DFT results

Task: estimate the SevenNet-0 (machine-learned potential) result for Ni6CrW in Pmm2 (+2% uniaxial strain along [010]).
Answer: energy difference ΔE with respect to the unstrained lattice 2.999 meV/atom and uniaxial normal stress (compression negative) 4.053 GPa

Q: What does MACE-MPA-0 (machine-learned potential) give for NiCo2Rh in Pmm2 (+1.5% biaxial strain in the (001) plane)?
A: The energy difference ΔE with respect to the unstrained lattice is 6.066 meV/atom and the average in-plane stress (tensile positive) is 5.281 GPa.

Task: estimate the PET-OMAD-S+D3(BJ) (machine-learned potential) result for SnHf2S2Se4 in P3m1 (+3% biaxial strain in the (0001) plane, other dimensions held).
Answer: energy difference ΔE with respect to the unstrained lattice 18.01 meV/atom and average in-plane stress (tensile positive) 4.102 GPa

Task: estimate the Stillinger-Weber (force field) result for Hg3Cd3Se2Te4 in Cm (+2.4% uniaxial strain along [010]).
Answer: energy difference ΔE with respect to the unstrained lattice 2.982 meV/atom and uniaxial normal stress (compression negative) 1.247 GPa

Task: estimate the r²SCAN result for scheelite-type VLuO4 in I4_1/a (+1% biaxial strain in the (110) plane).
Answer: energy difference ΔE with respect to the unstrained lattice 1.731 meV/atom and average in-plane stress (tensile positive) 2.450 GPa

Q: What does vdW-DF-cx give for a sheet of ordered GeSe0.5Te0.5 (-1.5% biaxial strain in its plane)?
A: The energy difference ΔE with respect to the unstrained lattice is 4.180 meV/atom and the average in-plane stress σ_2D (+ tensile, − compressive) is -1.006 N/m.

Q: What does PBEsol give for 2H-CuYO2 (-1.6% biaxial strain in the (10-10) plane)?
A: The energy difference ΔE with respect to the unstrained lattice is 6.742 meV/atom and the average in-plane stress (tensile positive) is -4.383 GPa.

Task: estimate the PET-OMat-S (machine-learned potential) result for PdNiIn2Bi in P3m1 (+1.5% biaxial strain in the (10-10) plane).
Answer: energy difference ΔE with respect to the unstrained lattice 2.394 meV/atom and average in-plane stress (tensile positive) 1.206 GPa

Q: What does PBEsol give for InScYN3 in I4mm (+1.6% biaxial strain in the (001) plane, other dimensions held)?
A: The energy difference ΔE with respect to the unstrained lattice is 7.693 meV/atom and the average in-plane stress (tensile positive) is 6.069 GPa.

Task: estimate the PET-OMat-S+D3(BJ) (machine-learned potential) result for ordered In0.75Ga0.25Te0.25Se0.75 in R3m (-0.8% uniaxial strain along [11-20]).
Answer: energy difference ΔE with respect to the unstrained lattice 0.306 meV/atom and uniaxial normal stress (compression negative) -0.425 GPa

Q: What does PBEsol give for PtS in P4_2/mmc (+1.5% biaxial strain in the (001) plane)?
A: The energy difference ΔE with respect to the unstrained lattice is 3.601 meV/atom and the average in-plane stress (tensile positive) is 2.390 GPa.

Q: What does MACE-MPA-0+D3(BJ) (machine-learned potential) give for MgYScHfO6 in R3 (-3.6% biaxial strain in the (0001) plane, other dimensions held)?
A: The energy difference ΔE with respect to the unstrained lattice is 42.14 meV/atom and the average in-plane stress (tensile positive) is -16.70 GPa.

Task: estimate the Stillinger-Weber (force field) result for ordered Hg0.25Zn0.75S0.5Se0.5 in Pm (+3% uniaxial strain along [100], other dimensions held).
Answer: energy difference ΔE with respect to the unstrained lattice 8.232 meV/atom and uniaxial normal stress (compression negative) 3.832 GPa

Task: estimate the CHGNet 0.3.0 (machine-learned potential) result for fergusonite NbYO4 (-0.75% biaxial strain in the (010) plane).
Answer: energy difference ΔE with respect to the unstrained lattice 1.152 meV/atom and average in-plane stress (tensile positive) -1.987 GPa

Q: What does r²SCAN+D3(BJ) give for RbKLi2Se2 in P4mm (+1.5% biaxial strain in the (110) plane)?
A: The energy difference ΔE with respect to the unstrained lattice is 2.081 meV/atom and the average in-plane stress (tensile positive) is 0.864 GPa.

Task: estimate the rMS-RPBEl result for Al2O3 in R3m (-1.2% biaxial strain in the (10-10) plane).
Answer: energy difference ΔE with respect to the unstrained lattice 3.164 meV/atom and average in-plane stress (tensile positive) -4.289 GPa